According to DFT-HSE06, orthorhombic MnPdO4 [Cmmm, orthorhombic] has a calculated E_g of 0.95 eV.
According to the study of adsorption in HSE06+D4 (starting from r²SCAN+rVV10's structures), the (10-1) facet of monoclinic Na2ZrSnTe4 [P2/c, monoclinic] (slab: large) has a HSE06-D4 adsorption energy of CO of -0.81 eV.